Calculations on rhombohedral intermetallic Y<sub>2</sub>Co<sub>3</sub>Ni (R-3m) with DFT-r2SCAN yield a largest local moment of 1.57 μ_B, a net magnetization of 0.39 T, an absolute value of the spin polarization at E<sub>F</sub> of 26 % and an energy of the lowest non-ferromagnetic order relative to the ferromagnetic state of 5 meV per magnetic atom.
Calculations on LiBaSb (P-6m2) with DFT-HSE06 yield a theoretical lowest direct bandgap of 1.36 eV.